Calculated properties

We ran r2SCAN meta-GGA on TiPd6Te (#123) and found that its reflection dip wavelength λ_dip is 490 nm and its R_min at the reflectivity dip is 56 %.

We ran HSE06 hybrid DFT on the Sb_Te defect in LaGaTe2 (#11) (site 2e at 0.72 0.25 0.93) (remark: further charges may be stable) and found that its (+/-) charge transition level above the VBM is 0.20 eV and its (+/-) charge transition level below the CBM is 1.32 eV.

We ran PET-MAD-S 1.6+D3(BJ) (machine-learned potential) on a sheet of NbTeI3 (P2/c) (1 layer) and found that its cleavage energy Ecl is 0.25 J m⁻².

We ran MACE-MPA-0 (machine-learned potential) on InGa6P5As2 (R3m) and found that its elastic constant C44 is 31.92 GPa, its Hill-averaged Poisson ratio is 0.285, its Vickers hardness HV from an empirical formula is 5.515 GPa, its longitudinal acoustic velocity (polycrystalline average) is 5.235 km/s, its polycrystalline transverse sound velocity is 2.872 km/s and its Debye temperature derived from elastic moduli is 337.9 K.

We ran r2SCAN meta-GGA on CuGa3 (P42/mnm) and found that its E_f is 0.12 eV atom⁻¹.

We ran HSE03 on a 2D form of SbAt3 (#148) (1 layer) and found that its theoretical VBM–CBM gap is 2.08 eV.

When Na2TlInF6 (#146) (+4.5% shear strain between [0001] and [11-20]) is calculated with DFT (PBEsol), the lowest q = 0 optical phonon frequency ν_opt (minus sign if imaginary) is 49.66 cm^-1, the ε∞ (isotropic average) is 2.483 and the directionally averaged long-wavelength refractive index is 1.576.

In the lab, ScF3 (Pm-3m) shows a refractive index of 1.401 (at 589 nm). When rhombohedral ScF3 (#167) is calculated with r²SCAN shifted to the HSE06 gap, the RI (long-wavelength limit) is 1.43, the ion-clamped dielectric constant is 2.04, the real refractive index (589 nm) is 1.44, the optical anisotropy Δn in the long-wavelength limit is 0.001, the birefringence Δn at 589 nm is 0.001 and the Abbe's number is 76.